Calculated properties

Calculations on monoclinic YbHOSe [#11] with MS2 yield a unit cell volume (8 atoms) of 124.9 Å³.
With PBE, we obtain for LaNbO4 [I41/a] a unit cell volume of 346.3 Å³ and a number of formula units Z of 4.
With r²SCAN, we obtain for orthorhombic SrMgAu [#62] a unit cell volume (Z = 4) of 314.5 Å³.
Calculations on orthorhombic BaSrTiSnO6 [#47] with MACE-MPA-0 (machine-learned potential) yield a cell volume of 134.2 Å³ and a number of atoms in the cell of 10.
Calculations on tetragonal TiGe2 (titanium digermanide) [#139] with HSE06 yield a unit cell volume of 95.20 Å³ and a number of formula units Z of 2.
Calculations on tetragonal LiTlTe2 [#122] with r²SCAN+rVV10 yield a cell volume V of 537.9 Å³ and a number of formula units Z of 4.
Calculations on eta-Mo3Ni3C with revTPSS yield a unit-cell volume (112 atoms) of 1314 Å³ and a volume per atom of 11.73 Å³.
With PBEsol, we obtain for KGdTe4 [P4/nbm] a unit cell volume of 398.8 Å³ and a number of formula units Z of 2.
With PBE, we obtain for rock-salt manganese monotelluride [#225] (remark: not the ground state) a unit cell volume of 191.5 Å³, a number of atoms in the cell of 8 and a volume per atom of 23.94 Å³.
Calculations on TiPd7 [Fm-3m] with PBEsol yield a unit-cell volume (Z = 4) of 465.2 Å³.
With r²SCAN+rVV10, we obtain for monoclinic InVSe2 [#8] a unit cell volume of 375.4 Å³ and a number of formula units Z of 4.
With HSE06+D3, we obtain for tetragonal GeSe2 (germanium(IV) selenide) [#142] a unit cell volume (24 atoms) of 785.8 Å³.